PBEsol gives V₃TiO₈ (C222) a conventional cell volume (Z = 2) of 259.2 Å³ and a volume per atom of 10.80 Å³.
PET-MAD-S 1.6 (machine-learned potential) predicts that Ta7W (Cmmm) has a cell volume V (16 atoms) of 284.9 Å³ and a volume per atom of 17.81 Å³.
SevenNet-l3i5+D3(BJ) (machine-learned potential) predicts that Cd₃MgF₈ (Immm) has a cell volume V of 348.5 Å³ and a number of formula units Z of 2.
HSE12s predicts that AlCo₂Sc (Pm-3m) has a unit-cell volume of 205.9 Å³ and a number of atoms in the cell of 16.
WC gives CuAg (P4/mmm) a unit cell volume of 28.31 Å³ and a number of formula units Z of 1.
HSE06 gives CoZn₃Te₄O₁₂ (P-1) a conventional cell volume of 245.1 Å³, a number of formula units Z of 1 and a volume per atom of 12.26 Å³.
PET-MAD-S 1.6 (machine-learned potential) gives Ga₅N₂P₂As (R3m) a volume of the unit cell (hexagonal axes) of 509.9 Å³, a number of formula units Z of 3 and a volume per atom of 17.00 Å³.
SCAN predicts that MgAu₃ (Pm-3m) has a volume of the unit cell of 66.88 Å³, a number of formula units Z of 1 and a volume per atom of 16.72 Å³.
r²SCAN predicts that Mo₂LaLiO₈ (I-4) has a unit cell volume of 321.6 Å³ and a number of atoms in the cell of 24.
PBE+D3 predicts that Ba2Ag2PBi (P-6m2) has a volume of the conventional unit cell of 182.0 Å³ and a number of atoms in the cell of 6.
r²SCAN predicts that AlGaSrS₄ (P4/nbm) has a volume of the unit cell (Z = 2) of 333.2 Å³ and a volume per atom of 23.80 Å³.
r²SCAN gives RhCs₃O₃ (P-1) a unit-cell volume (Z = 2) of 332.6 Å³ and a volume per atom of 23.76 Å³.
HISS predicts that Pb₂SnSi (R3m) has a volume of the conventional unit cell (hexagonal axes) of 794.5 Å³ and a number of formula units Z of 6.
SevenNet-l3i5 (machine-learned potential) predicts that PbFCl-type SrFCl has a cell volume V (Z = 2) of 122.7 Å³ and a volume per atom of 20.45 Å³.
r²SCAN gives Tc₂P₃ (C2/m) a cell volume (20 atoms) of 286.8 Å³.
PBE gives rock-salt CsBr (Fm-3m) a cell volume V of 403.2 Å³, a number of atoms in the cell of 8 and a volume per atom of 50.40 Å³.
r²SCAN predicts that AlGa₃Au₂Ca₂ (Cm) has a unit-cell volume of 313.8 Å³, a number of formula units Z of 2 and a volume per atom of 19.61 Å³.
r2SCAN+rVV10 gives RbAgUS3 (Cmcm) a unit cell volume (24 atoms) of 617.8 Å³ and a volume per atom of 25.74 Å³.
SCAN gives PtO (P42/mmc) a unit-cell volume (4 atoms) of 50.98 Å³.
PBE predicts that RePdAs (P-62m) has a conventional cell volume of 135.5 Å³ and a number of formula units Z of 3.
r²SCAN gives PdRh₉Nb₂ (P4/mmm) a volume of the unit cell (Z = 1) of 172.1 Å³.
r²SCAN gives Al₁₉Ga₅Fe₇ (Pm) a unit-cell volume of 431.8 Å³ and a number of atoms in the cell of 31.
PBEsol gives WHfO₅ (Pm) a unit-cell volume (7 atoms) of 95.17 Å³.
PBE predicts that AlYN₂ (C2/m) has a unit cell volume of 226.8 Å³ and a number of formula units Z of 4.